First-principles data

Ag5AuCu2 [I4/mmm, #139]
functional: EAM (force field)
unit cell volume (16 atoms): 254.1 Å³
volume per atom: 15.88 Å³